Computed values

InAlO3 (space group Cm, #8) by PBEsol => volume of the unit cell 231.5 Å³, number of atoms in the cell 20
Sr3Zn2Ge4 (space group C2/m, #12) by r²SCAN => volume of the unit cell (18 atoms) 441.5 Å³
cubic perovskite rubidium manganese fluoride by r²SCAN => volume of the unit cell (5 atoms) 75.90 Å³
LaHg2 (space group P6/mmm, #191) by PBEsol => volume of the unit cell (Z = 1) 75.94 Å³
CoNiGe2Si2 (space group R-3m, #166) by HISS => volume of the unit cell (hexagonal axes, 18 atoms) 239.8 Å³
tin dioxide (space group P63/mmc, #194) by PBEsol => volume of the unit cell 345.9 Å³, number of atoms in the cell 12, volume per atom 28.82 Å³
Fr2SrF4 (space group Pbam, #55) by r²SCAN+rVV10 => volume of the unit cell 340.6 Å³, number of atoms in the cell 14, volume per atom 24.33 Å³
Rb2PbHfTe4 (space group P2/m, #10) by r²SCAN+rVV10 => volume of the unit cell 290.2 Å³, number of atoms in the cell 8
Ti2V4O9 (space group P-3c1, #165) by r²SCAN+U => volume of the unit cell (Z = 2) 309.0 Å³
FeV2O4 (space group Fd-3m) by HSEsol => volume of the unit cell (Z = 8) 590.2 Å³
Mn2V2GeSi (space group P4mm, #99) by SevenNet-l3i5 (machine-learned potential) (remark: not the ground state) => volume of the unit cell 77.81 Å³, number of formula units Z 1
Eu6TeO12 (space group R-3, #148) by r²SCAN => volume of the unit cell (hexagonal axes, Z = 3) 820.2 Å³
NbTi5C3N3 (space group P4mm, #99) by r²SCAN+SOC => volume of the unit cell (Z = 1) 120.3 Å³, volume per atom 10.03 Å³
Hf2ReFe (space group Fm-3m, #225) by r²SCAN => volume of the unit cell 269.8 Å³, number of formula units Z 4, volume per atom 16.86 Å³
AuSi4Sb2 (space group C2/m, #12) by HISS => volume of the unit cell 298.6 Å³, number of atoms in the cell 14, volume per atom 21.33 Å³
InAl4Sb3As2 (space group I-4m2) by r²SCAN => volume of the unit cell 556.9 Å³, number of atoms in the cell 20, volume per atom 27.84 Å³
NiTeO4 (space group Imma, #74) by PBEsol (remark: not the ground state) => volume of the unit cell (Z = 4) 309.9 Å³
Cd3Zn3Te2S2Se2 (space group Cm) by Stillinger-Weber (force field) => volume of the unit cell (24 atoms) 624.6 Å³
SbSCl (space group C2/m) by HSE06+D3(BJ) => volume of the unit cell 288.3 Å³, number of atoms in the cell 12
BiSbS2 (space group P3m1, #156) by PBE+D3(BJ) => volume of the unit cell 308.8 Å³, number of atoms in the cell 12
Sr2MnMoO6 (space group P21/c) by r²SCAN+U => volume of the unit cell 257.0 Å³, number of atoms in the cell 20
SnGeSi4 (space group P3m1, #156) by LDA => volume of the unit cell (Z = 1) 131.6 Å³
Li3Mg2Bi2 (space group C2/m, #12) by PBEsol => volume of the unit cell 318.5 Å³, number of formula units Z 2, volume per atom 22.75 Å³
BaPb2MgCd4O8 (space group I4/mmm, #139) by r²SCAN => volume of the unit cell (Z = 2) 467.5 Å³
VAl (space group Pmma, #51) by r²SCAN => volume of the unit cell (4 atoms) 56.44 Å³
MnPo (space group P4/nmm, #129) by r²SCAN+rVV10 => volume of the unit cell 122.5 Å³, number of atoms in the cell 4
NaGaCr2O8 (space group C2/m, #12) by HSE06 => volume of the unit cell 324.7 Å³, number of formula units Z 2
nickel monoboride (space group P63/mmc, #194) by HSE06 => volume of the unit cell (4 atoms) 33.41 Å³, volume per atom 8.353 Å³
RbPdF3 (space group Pm-3m, #221) by r²SCAN => volume of the unit cell (Z = 1) 79.45 Å³, volume per atom 15.89 Å³
Sr3I6Br2 (space group C2/m, #12) by HSE06 => volume of the unit cell 1408 Å³, number of formula units Z 2
RaPbF6 (space group P21/c, #14) by r²SCAN => volume of the unit cell 492.2 Å³, number of formula units Z 4
Cu2CoO3 (space group Pmmn, #59) by r²SCAN => volume of the unit cell (12 atoms) 122.4 Å³